Simulation summary

amorphous Fe54Co34Ta12 by DFT-r2SCAN (remark: a learned potential made the glass) -> harmonic heat capacity (500 K) 0.337 J/(g K), harmonic heat capacity (600 K) 0.340 J/(g K)
amorphous cobalt-zirconium-nickel (73 at.% Co, 15 at.% Zr and 12 at.% Ni) by DFT-r2SCAN (remark: a learned potential made the glass; some cells are partly ordered) -> harmonic heat capacity (100 K) 0.229 J/(g K), harmonic heat capacity (150 K) 0.300 J/(g K), harmonic heat capacity (200 K) 0.335 J/(g K), harmonic heat capacity (250 K) 0.353 J/(g K), harmonic heat capacity (300 K) 0.364 J/(g K), harmonic heat capacity (400 K) 0.375 J/(g K)
amorphous Hf60Al25Sc15 oxynitride with 50% N by r2SCAN+rVV10 (remark: a learned potential made the glass) -> harmonic heat capacity (100 K) 0.124 J/(g K), harmonic heat capacity (150 K) 0.188 J/(g K), harmonic heat capacity (200 K) 0.241 J/(g K), harmonic heat capacity (250 K) 0.282 J/(g K), harmonic heat capacity (300 K) 0.313 J/(g K), harmonic heat capacity (400 K) 0.353 J/(g K)
amorphous tungsten-zinc (76 at.% W and 24 at.% Zn) by DFT-r2SCAN (remark: a learned potential made the glass; some cells are partly ordered) -> harmonic heat capacity (100 K) 0.112 J/(g K), harmonic heat capacity (150 K) 0.135 J/(g K), harmonic heat capacity (200 K) 0.145 J/(g K), harmonic heat capacity (250 K) 0.150 J/(g K), harmonic heat capacity (300 K) 0.153 J/(g K), harmonic heat capacity (400 K) 0.156 J/(g K)
amorphous Ti₂₁.₇La₁₃.₉O₆₄.₃ by r2SCAN+rVV10 (remark: a learned potential made the glass) -> harmonic heat capacity (100 K) 0.200 J/(g K), harmonic heat capacity (150 K) 0.302 J/(g K), harmonic heat capacity (200 K) 0.379 J/(g K), harmonic heat capacity (250 K) 0.436 J/(g K), harmonic heat capacity (300 K) 0.477 J/(g K), harmonic heat capacity (400 K) 0.529 J/(g K)
amorphous Si₂₃.₆La₇.₁Al₄.₆O₆₄.₇ by r2SCAN+rVV10 (remark: a learned potential made the glass) -> harmonic heat capacity (100 K) 0.226 J/(g K), harmonic heat capacity (150 K) 0.339 J/(g K), harmonic heat capacity (200 K) 0.431 J/(g K), harmonic heat capacity (250 K) 0.507 J/(g K), harmonic heat capacity (300 K) 0.569 J/(g K), harmonic heat capacity (400 K) 0.662 J/(g K)